When p-type transport in α-platinum dioxide (P-3m1, No. 164) is calculated with HSE06 + SOC, the Seebeck coefficient at 600 K (doping 1e+18 per cm³) is 810 μV/K, the Seebeck coefficient at 600 K (doping 1e+19 per cm³) is 612 μV/K, the Seebeck coefficient at 600 K (doping 1e+20 per cm³) is 413 μV/K and the Seebeck coefficient at 600 K (doping 1e+21 per cm³) is 215 μV/K. When Ti3MoIn2 (P4/mmm, No. 123) is calculated with r2SCAN-L, the density of states within about 0.2 eV of the Fermi level is 0.623 states/eV per atom. When LaEuTe2 (R-3m, No. 166) is calculated with r2SCAN+rVV10, the field gradient Vzz (La) is -0.31 ×10²¹ V/m², the field gradient's asymmetry (La) is 0.00, the quadrupole coupling size (La) is 1.55 MHz, the highest NQR line (La) is 0.332 MHz, the field gradient Vzz (Eu) is 0.07 ×10²¹ V/m² and the field gradient's asymmetry (Eu) is 0.00. We ran r2SCAN on non-crystalline Si0.53Mg0.47O1.53 (remark: a learned potential made the glass) and found that its formation energy is -2.921 eV/atom. When CsNaAsCl6 (P312, No. 149) is calculated with r2SCAN+rVV10, the electrons per atom (filled shells, Cs 5p) is 6.0, the band centre from the valence band top (filled shells, Cs 5p) is -6.95 eV, the electrons per atom (filled shells, As 4s) is 1.7, the band centre from the valence band top (filled shells, As 4s) is -10.70 eV, the electrons per atom (filled shells, As 4p) is 2.3 and the electrons per atom (filled shells, Cl 3p) is 5.5. When interstitial O in kyawthuite (BiSbO4) (C2/c) is calculated with r2SCAN with HSE06 band edges, the transition level above valence band (0/-2) is 2.69 eV and the transition level below conduction band (0/-2) is 1.60 eV. When the (112) surface plane of YPd2B2C (yttrium palladium borocarbide) (I4/mmm, No. 139) (B-terminated, with YPd2C beneath) is calculated with r2SCAN, the tensile surface stress averaged over directions is 1.4 N/m. We ran r2SCAN+U on Pb(VO)2(PO4)2 (P21/c) (remark: Some of its fitted couplings may be false, so none of these values can be relied on) and found that its mean field temperature is 8.2 K and its Curie Weiss temperature is -2.2 K. We ran r2SCAN+rVV10 on Ca6Bi3P (C2/m) and found that its electron density of states mass is 0.17 m_e, its effective density of conduction states at 300 K is 1.7e+18 per cm³, its distance to the next conduction band is 0.40 eV, its hole mass is 2.4 m_e, its hole density of states mass is 6.1 m_e and its effective density of valence states at 300 K is 3.7e+20 per cm³. We ran r2SCAN on Ti6Pd5Sn (Immm) and found that its states at the Fermi level per eV per atom of its element (Ti 3d) is 1.12, its states at the Fermi level per eV per atom of its element (Pd 4d) is 0.30, its states at the Fermi level per eV per atom of its element (Sn 5s) is 0.058 and its states at the Fermi level per eV per atom of its element (Sn 5p) is 0.22. We ran r2SCAN with HSE06 band edges on Mg on Al's site in AlN (P42/mnm) (in the growth that favours it most) (remark: further charges may be stable) and found that its formation energy with Fermi level in mid gap is 0.68 eV. We ran r2SCAN+rVV10 with HSE06 band edges on S on Bi's site in Bi4Se3S3 (Pmc21) (site 2b at 0.5 0.21 0.65, in the growth that favours it most) (remark: further charges may be stable) and found that its formation energy with Fermi level at valence band top (charge +1) is 0.30 eV, its formation energy with Fermi level at valence band top (charge 0) is 1.27 eV and its formation energy with Fermi level at valence band top (charge -1) is 2.20 eV. When Mn3RhTe8 (R-3m, No. 166) is calculated with r2SCAN+rVV10, the net moment is 0.73 μB/atom. When the ScVB4 (11-20) surface (P6/mmm, No. 191) (thickness t = 6.0 Å) is calculated with HSE12 (remark: doubtful: it includes the strain energy of another functional's geometry), the surface energy is 3.53 J/m2. We ran r2SCAN+rVV10 on Ba8Rh3Au (R-3m, No. 166) and found that its shear modulus is 6.3 GPa, its Young's modulus is 16.2 GPa, its Poisson ratio is 0.29, its density is 5.24 g/cm³, its hydrostatic bulk modulus is 11.0 GPa and its universal anisotropy index is 1.6. When ordered Mg0.5Hg0.5S (P3m1, No. 156) is calculated with r2SCAN + SOC (remark: The undoped crystal's own electrons and holes change the coefficient by 10 μV/K or more up to 10¹⁸ per cm³ at 900 K, and the second set's often at heavier doping and lower temperature too. Those values hang on the gap, and on giving electrons and holes the same relaxation time. r2SCAN usually makes a gap too narrow. HSE06 gives these bands a gap of 1.72 eV), the undoped Seebeck coefficient (a, 600 K) is -636 μV/K, the undoped Seebeck coefficient (a, 900 K) is -395 μV/K, the undoped Seebeck coefficient (c, 600 K) is -922 μV/K and the undoped Seebeck coefficient (c, 900 K) is -636 μV/K. We ran rev-vdW-DF2 on Sb2Te (P2_1/m, No. 11) and found that its density is 6.29 g/cm³ and its states at Fermi level is 0.22 per eV per atom. When the Nb4O5(201) (P4_2/nmc)/MgAl2C2(0001) (P-3m1) interface is calculated with r2SCAN+rVV10 with HSE06 band edges (remark: this method failed a lab check: a barrier's change between two metals on one substrate), the electron barrier is 1.53 eV and the hole barrier is 0.992 eV. We ran r2SCAN on La2TiRuO6 (P2_1/c, No. 14) and found that its energy of formation is -3.06 eV/atom. We ran r2SCAN on HfRhPt6 (P4/mmm, No. 123) and found that its energy of formation is -0.55 eV/atom. We ran HSE06 on ScAgCr2O8 (I-4m2, No. 119) and found that its lattice constant a is 7.048 Å, its lattice constant c is 6.040 Å, its density is 4.259 g/cm³, its mean distance to the nearest neighbour is 1.741 Å, its shortest distance from Ag to its first shell of neighbours is 2.333 Å and its longest distance from Ag to its first shell of neighbours is 2.529 Å. We ran r2SCAN on Ta4Mn3Co (Pmmm, No. 47) and found that its net moment is 0.22 μB/atom. When PtRhO4 (Cmmm) is calculated with r2SCAN, the net moment is 0.15 μB/atom. When Nb2Si25C27 (I-4m2, No. 119) (intermediate defect pair) is calculated with HSE06 (remark: doubtful: the moment doesn't fit the electron count, so bands are partly filled on this k-mesh), the computed widest gap near the Fermi level is 2.170 eV, the computed gap between filled and empty levels is 0.000 eV, the net spin moment of the cell is 1.25 μB and the largest spin moment on one atom is 0.423 μB. We ran r2SCAN with HSE06 band edges on silicon substituting for gallium in Ga3Al2P3S3 (Pmm2, No. 25) (site 1a: 0 0 0) (remark: further charges may be stable) and found that its emission width at 300 K (hole capture at charge -1) is 0.60 eV. When the HfO2(101) (tetragonal zirconia structure)–Rh(001) interface is calculated with r2SCAN+rVV10 with HSE06 band edges, the electron barrier is 2.88 eV. When LaYBi (Cmcm, No. 63) is calculated with r2SCAN+rVV10, the volume is 31.2 Å³/atom. When Ta7Ni6 (R-3m) is calculated with linear response in r2SCAN, the electron-phonon coupling λ is 0.47. We ran PBEsol+SOC on La2AgMg (Amm2, No. 38) (using the Sr2AgMg cell parameters) and found that its computed band gap is 0.00 eV. When Sc3V7C8 (I4/m, No. 87) is calculated with PBEsol, the volume is 10.7 Å³/atom. When L10 NiFe is calculated with r2SCAN, the lowest optical phonon at the zone centre (negative if imaginary) is 213.3 cm⁻¹. We ran r2SCAN on Pt2Cu3Au2 (C2/m, No. 12) and found that its elastic constant (C44) is 27.1 GPa, its elastic constant (C55) is 44.5 GPa, its elastic constant (C66) is 71.0 GPa, its elastic constant (C15) is 23.7 GPa, its elastic constant (C25) is -0.6 GPa and its elastic constant (C35) is -0.6 GPa.